Computed values

compound, symmetry, theory, net moment per formula unit [μB]
manganese zirconium fluoride (MnZrF₆), P4₂/m, r²SCAN+U, 0.00